DFT results

When rhombohedral Pb2Sn2SeTe3 (space group R3m, rhombohedral) ((0001) plane strained biaxially by -0.5%) is calculated with hybrid DFT (HSE06), the V/N is 32 A^3/atom. We ran DFT (r2SCAN) on orthorhombic Na2As3 (space group Fmmm, orthorhombic) and found that its V/N is 25 A^3/atom. We ran r2SCAN+rVV10 on Ag3ScZrTe5 (space group C2/m) and found that its V/N is 28 A^3/atom. When cubic Sc3SiO (space group Pm-3m, cubic) is calculated with HSE12s, the V/N is 16 A^3/atom.